orthorhombic SiO₂ (Ima2) / N12 (remark: doubtful) / unit cell volume: 437.8 Å³ / number of formula units Z: 8
Ba2ZnSeO6 (Fm-3m) / MACE-MPA-0 (machine-learned potential) / unit cell volume: 533.8 Å³ / number of formula units Z: 4
Sc2Ni2Pb (Immm) / r²SCAN+rVV10 / unit cell volume (Z = 2): 174.1 Å³
orthorhombic Ti₃MoIr₂ (Cmmm) / LDA / unit cell volume: 172.5 Å³ / number of atoms in the cell: 12
δ-WN (P-6m2) / PET-OMAD-S (machine-learned potential) / unit cell volume: 20.21 Å³ / number of formula units Z: 1 / volume per atom: 10.11 Å³
orthorhombic Mn₃Ru₃Ge₂ (Amm2) / PBE / unit cell volume: 214.4 Å³ / number of formula units Z: 2
tetragonal Cs₂FI (P4/mbm) / SevenNet-0 (machine-learned potential) / unit cell volume: 365.9 Å³ / number of formula units Z: 2
SrCaMgAsBi (Cmc21) / PET-OMAD-S (machine-learned potential) / unit cell volume (Z = 4): 591.7 Å³
L21 NbRu₂Al / r²SCAN+SOC / unit cell volume (16 atoms): 233.1 Å³
triclinic CsWH₂F₈ (P1̄) / r²SCAN+U / unit cell volume: 199.6 Å³ / number of formula units Z: 1
monoclinic BaSrAl₄Ga₄ (C2/m) / MACE-MPA-0 (machine-learned potential) / unit cell volume: 442.3 Å³ / number of formula units Z: 2
rhombohedral Zn₃Al₂Te₆ (R3) / HSE06 / unit cell volume (hexagonal axes): 1011 Å³ / number of atoms in the cell: 33
LaTiOsO6 (P312) / r2SCAN / unit cell volume (9 atoms): 120.4 Å³ / volume per atom: 13.38 Å³
Co6B2Sn5 (P-62m) / PBE / unit cell volume: 185.9 Å³ / number of atoms in the cell: 13
orthorhombic Ag₂CdTiSSe₃ (Amm2) / MACE-MPA-0 (machine-learned potential) / unit cell volume (Z = 4): 864.0 Å³ / volume per atom: 27.00 Å³
rhombohedral Bi₂Se₃ / rev-vdW-DF2 / unit cell volume (hexagonal axes, Z = 3): 435.8 Å³